DFT results

We ran r2SCAN on TiW4 (space group No. 12) (remark: the magnetic order is undecided) and found that its largest local moment is 0.20 Bohr magnetons, its Js is 0.00 T, its absolute spin polarisation at the Fermi level is 0.00 % and its magnetic energy difference ΔE = E_other − EFM (lowest-energy other order) is -3 meV per magnetic atom. We ran r2SCAN on Li2Ni2N (space group No. 123) (remark: the magnetic order is undecided) and found that its largest local moment is 0.47 Bohr magnetons, its Js is 0.00 T, its absolute spin polarisation at the Fermi level is 0.00 % and its magnetic energy difference ΔE = E_other − EFM (lowest-energy other order) is -2 meV per magnetic atom. When Sc6Mg2O (space group No. 164) is calculated with r2SCAN (remark: the magnetic order is undecided), the largest local moment is 0.17 Bohr magnetons, the Js is 0.16 T, the absolute spin polarisation at the Fermi level is 18 % and the magnetic energy difference ΔE = E_other − EFM (lowest-energy other order) is 4 meV per magnetic atom. We ran r2SCAN on Cu2InO4 (space group No. 88) and found that its largest local moment is 0.56 Bohr magnetons and its Js is 0.00 T.